First-principles data

RbPrHgTe3 [Cmcm] by r2SCAN+rVV10 -> energy separation between the two highest valence bands 0.09 eV
PbIn2F4 [I4/mmm] by HSE06 hybrid DFT -> calculated Eg (1L) 3.38 eV
Ba3La4O9 [R3], Sc on the La site (site 4 of 4), 1 out of 8 by DFT (PBEsol) -> calculated maximum bandgap in the neighbourhood of the Fermi energy 2.931 eV, calculated occupied-unoccupied gap 2.931 eV
LaY3Al8 [P3m1] by r2SCAN meta-GGA -> EFG Vzz (La) 0.00 ×10²¹ V/m²
AgPtAsS2 [Cmc21], temperature: 300 by Boltzmann equation in the hybrid HSE06 -> HSE06-BTE ⟨κl⟩ at room temperature 2.05 W m-1 K-1, lattice thermal conductivity along the least conductive direction at room temperature (BTE, HSE06) 0.75 W m-1 K-1, highest-to-lowest directional ratio of lattice thermal conductivity κl at room temperature obtained by solving the BTE with HSE06 4.15, avg. phonon linewidth/frequency (300 K, BTE, HSE06) 2.54 %, fractional contribution of the wave-like channel to κph at room temperature (BTE, HSE06 force constants) 4.45 %
ZrTi2Ta [P4/mmm] by r2SCAN meta-GGA -> calculated band-gap energy (incl. SOC) 0.00 eV
Ni4AlGaSi2Ge4 [P1], 2 + 2 superlattice by HSE06 hybrid DFT -> density of states within about 0.4 eV of the Fermi energy 0.180 states/eV per atom
CaRh2As2 [I4/mmm] by r2SCAN meta-GGA -> volume-normalised absorption cross-section of a small spherical particle in water over 400–700 nm 20 μm²/μm³, volume-normalised absorption cross-section of a small spherical particle in water over 700–1350 nm 5.9 μm²/μm³
InHfIrO6 [P42nm] by r2SCAN meta-GGA -> me* (∥ ab) 4.2 m₀
AuNbS2 [P63/mmc] by r2SCAN meta-GGA -> interband ε2 at 3 eV 8.7, interband ε2 at 5 eV 12
R-3m ScAlCO(10-11) on I-42d ZnCN2(110) by r2SCAN+rVV10 with HSE06 band edges -> valence band discontinuity ΔEv (positive if higher in ScAlCO) 2.30 eV, conduction band discontinuity ΔEc (positive if higher in ScAlCO) -1.45 eV
α-PbO2-type MnF2, T = 300 K by r2SCAN+U -> median mean free path of heat carriers 11 nm, median heat-carrier speed 2.3 km s⁻¹, κ-weighted median phonon relaxation time 4.5 ps
ScMgNi [I4mm] by r2SCAN meta-GGA -> scandium 3d density of states at the Fermi energy per eV per scandium atom 0.65, nickel 3d density of states at the Fermi energy per eV per nickel atom 0.43
Y5GaBi2 [Pnma] by r2SCAN+rVV10 -> minimum yttrium–gallium bond distance d_min 2.89 Å, minimum yttrium–bismuth bond distance d_min 3.17 Å
Mg2ZnGa9 [P4/mmm] by r2SCAN meta-GGA (remark: elastically unstable) -> C11 80.8 GPa, C12 50.3 GPa, C13 51.2 GPa, C33 81.9 GPa, C44 -6.4 GPa, C66 13.4 GPa
Sc3Ta3Ru10B4 [Amm2] by r2SCAN meta-GGA -> minimum ruthenium–boron bond distance d_min 2.19 Å, minimum tantalum–ruthenium bond distance d_min 2.63 Å, minimum scandium–boron bond distance d_min 2.70 Å
Sr3Ag2Sc2O5S2 [I4/mmm], valence-band holes by HSE06 with spin–orbit coupling -> 300 K Seebeck coefficient when doped to 1e+18 carriers per cubic centimeter 616 μV/K, 300 K Seebeck coefficient when doped to 1e+19 carriers per cubic centimeter 418 μV/K, 300 K Seebeck coefficient when doped to 1e+20 carriers per cubic centimeter 221 μV/K, 300 K Seebeck coefficient when doped to 1e+21 carriers per cubic centimeter 49 μV/K
Sn3Te2S [Immm] by r2SCAN+rVV10 -> volume-normalised absorption cross-section of a small spherical particle in water over 400–700 nm 9.1 μm²/μm³, volume-normalised absorption cross-section of a small spherical particle in water over 700–1350 nm 2.0 μm²/μm³
Ca3Fe2N4 [Imm2] by r2SCAN meta-GGA -> mean Fe spin moment together with the spin it induces in its surroundings 2.08 μB
MgCuGa2 [Cmcm] by r2SCAN meta-GGA -> C44 63.7 GPa, C55 55.9 GPa, C66 25.6 GPa
Al4SiO8 [C2/m] by r2SCAN meta-GGA -> C11 257 GPa, C12 134 GPa, C13 137 GPa, C22 475 GPa, C23 105 GPa, C33 422 GPa
Ag8Ga2Sn [Imm2] by r2SCAN meta-GGA -> interband ε2 at 0.5 eV 135, interband ε2 at 0.75 eV 61, interband ε2 at 1 eV 41, interband ε2 at 1.25 eV 23, interband ε2 at 1.5 eV 15, interband ε2 at 2 eV 9.7
LaCu4Al6 [P-6m2] by r2SCAN meta-GGA -> CIELAB lightness L* 85, colour parameter a* -1, b* coordinate in CIELAB colour space 4, chroma (C*ab) 4
Ni2Ge3O8 [Cmce] by r2SCAN+U -> incompressibility 174 GPa
W2NiRu [P4/mmm] by r2SCAN meta-GGA -> total DOS at the Fermi energy calculated with SOC 0.56 per eV per atom, cohesive energy including spin-orbit coupling 6.43 eV/atom
Na3Y2(BO3)3 [Amm2] by HSE06 hybrid DFT -> calculated direct gap Eg^dir 5.65 eV, calculated band-gap energy (incl. SOC) 5.65 eV
ScZrCu2 [Pm] by r2SCAN meta-GGA -> C44 66.8 GPa, C55 23.7 GPa, C66 57.3 GPa, C15 17.2 GPa, C25 -12.7 GPa, C35 20.3 GPa
TbZn3 [Pnma] by r2SCAN meta-GGA -> bare Drude plasma energy 3.65 eV, lowest principal unscreened plasma frequency 3.25 eV, lowest plasmon frequency 13.50 eV, −Re(ε)/Im(ε) at a wavelength of 633 nm 0.05, solar energy absorption of an opaque layer 40 %, daylight transmittance of a 10 nm film 22 %
MnIrO4 [Pnc2] by r2SCAN+U -> magnetic moment per atom 0.3 μB per atom
B2Al2N3As [Cmm2] by r2SCAN meta-GGA -> lowest optical phonon frequency at Γ (imaginary shown as negative) -414.4 cm-1
Ir2SbAsSe2 [P21], -2.25% [001] uniaxial strain, lateral dimensions fixed by r2SCAN meta-GGA -> lowest optical phonon frequency at Γ (imaginary shown as negative) 110.5 cm-1, direction-averaged optical dielectric constant 15.52, orientationally averaged refractive index in the long-wavelength limit 3.939
Tl2MoI4Cl2 [P-1] by r2SCAN+U+rVV10 -> 6s-projected electron count per Tl site in the occupied bands 2.0, occupied Tl 6s band centre relative to the VBM -3.92 eV, 6p-projected electron count per Tl site in the occupied bands 0.9, 4d-projected electron count per Mo site in the occupied bands 4.7, occupied Mo 4d band centre relative to the VBM -2.77 eV, 5p-projected electron count per I site in the occupied bands 5.1